[r²SCAN] CoMnV6 (space group No. 65): longest Co bond length in the first coordination shell = 2.534 Å